Computed values

Au<sub>2</sub>O<sub>6</sub>SnW (C2, No. 5) by r²SCAN → magnetic moment per formula unit 0.00 μB
Na<sub>4</sub>O<sub>12</sub>P<sub>3</sub>Sb (R32, No. 155) by r²SCAN+rVV10 → magnetic moment per formula unit 0.00 μB
Ti5Sn3 (P63/mcm) by r²SCAN → magnetic moment per formula unit 0.00 μB
AlBiNi<sub>2</sub>O<sub>6</sub> (Pbcm, No. 57) by r²SCAN+U+rVV10 → magnetic moment per formula unit 0.00 μB
CdMg<sub>2</sub>S<sub>3</sub> (Fdd2, No. 43) by HSE → magnetic moment per formula unit 0.00 μB
B<sub>2</sub>CoNi<sub>4</sub>Pd (Pmn2<sub>1</sub>, No. 31) by GGA-PBEsol → magnetic moment per formula unit 0.00 μB
Cu<sub>6</sub>ScTi<sub>2</sub> (R-3m, No. 166) by r²SCAN → magnetic moment per formula unit 0.00 μB
NdSb (Fm-3m, No. 225) by r²SCAN+rVV10 (remark: 4f moments left out) → magnetic moment per formula unit 0.00 μB
InTe<sub>8</sub>Ti<sub>4</sub> (R3m, No. 160) by r²SCAN+rVV10 → magnetic moment per formula unit 0.00 μB
CsPaS<sub>3</sub> (Pnma, No. 62) by r²SCAN+rVV10 → magnetic moment per formula unit 0.00 μB
CaF<sub>5</sub>Ga (C2/c, No. 15) by HSE06+D3 → magnetic moment per formula unit 0.00 μB
FeNiO<sub>4</sub>Rb<sub>2</sub> (C2, No. 5) by r²SCAN+U → magnetic moment per formula unit 0.00 μB
Zr3VN4 (Cmmm) by HSE (remark: another spin order may be lower) → magnetic moment per formula unit 1.83 μB
As<sub>12</sub>Gd<sub>14</sub>Sn<sub>3</sub> (R3, No. 146) by PBE+U (remark: another spin order may be lower) → magnetic moment per formula unit 103.21 μB
In<sub>3</sub>MnP<sub>3</sub>Se (R3m, No. 160) by r²SCAN → magnetic moment per formula unit 0.00 μB
WFeGe (F-43m) by r²SCAN → magnetic moment per formula unit 0.00 μB